First-principles data

Calculations on Ba1 Co4 O7 Y1 (Cmc2₁, orthorhombic) with r2SCAN+U yield a convex hull distance ΔE_hull of 9 meV atom⁻¹ and a calculated density of 5.34 g/cm³.
With r²SCAN, we obtain for Mg17 Sr2 (P6₃/mmc, hexagonal) a hyperbolic spectral bandwidth Δ(ħω) of 0.00 eV and a mean interband ε″ (800–2500 nm) of 52.
With r²SCAN, we obtain for Mo2P (P21/m) a bulk resistivity times mean free path along the axis where the product is largest of 30.3 ×10⁻¹⁶ Ω m².
With r²SCAN, we obtain for LiScP2O7 (P21) (at 300 K) a lattice thermal conductivity (κl) along [100] of 3.5 W/m·K, a phonon thermal conductivity along b of 3.4 W/m·K and a phonon thermal conductivity parallel to c of 3.5 W/m·K.
With r²SCAN, we obtain for MoRu3 (P63/mmc) a G of 175 GPa and a tensile modulus of 445 GPa.
With r2SCAN with HSE06 band edges, we obtain for interstitial O in Li5ReO6 (C2/m) a transition level ε(+1/0) measured from the VBM of 2.23 eV and a transition level ε(+1/0) measured down from the CBM of 1.37 eV.
Calculations on the (11-2) surface of Ir4Al13 (C2/m) with r²SCAN yield a work function Φ of 4.4 eV.
Calculations on monoclinic Nb₆C₅ with r²SCAN (remark: without LO-TO splitting) yield a highest-frequency Γ mode without LO–TO splitting of 695 cm-1.